Computed values

monoclinic CoB2S4O16 (P21/c) | r2SCAN+U | number of 3d electrons per cobalt atom in filled states 7.1 | centre of gravity of the occupied Co 3d states with respect to the top of the valence band -2.14 eV | number of 2p electrons per boron atom in filled states 1.1 | centre of gravity of the occupied B 2p states with respect to the top of the valence band -8.14 eV | number of 3p electrons per sulfur atom in filled states 1.3 | centre of gravity of the occupied S 3p states with respect to the top of the valence band -6.99 eV
tetragonal UMn4P2 (P42/mnm) | r2SCAN | number of 6d electrons per uranium atom in filled states 3.0 | number of 5f electrons per uranium atom in filled states 3.1 | centroid of the occupied U 5f PDOS (EF = 0) -0.60 eV | number of 3d electrons per manganese atom in filled states 5.7 | centroid of the occupied Mn 3d PDOS (EF = 0) -3.03 eV | number of 3p electrons per phosphorus atom in filled states 3.9
tetragonal Cs10Te4S (I4/m) | r2SCAN+rVV10 | number of 5p electrons per cesium atom in filled states 6.0 | centre of gravity of the occupied Cs 5p states with respect to the top of the valence band -8.53 eV | number of 5s electrons per tellurium atom in filled states 1.8 | centre of gravity of the occupied Te 5s states with respect to the top of the valence band -8.80 eV | number of 5p electrons per tellurium atom in filled states 5.4 | centre of gravity of the occupied Te 5p states with respect to the top of the valence band -0.29 eV
tetragonal La2CuZn3Ge4 (P-4m2) | r2SCAN | number of 3d electrons per zinc atom in filled states 9.9 | centroid of the occupied Zn 3d PDOS (EF = 0) -8.16 eV | number of 4s electrons per germanium atom in filled states 1.5 | centroid of the occupied Ge 4s PDOS (EF = 0) -8.95 eV | number of 4p electrons per germanium atom in filled states 3.3 | centroid of the occupied Ge 4p PDOS (EF = 0) -3.33 eV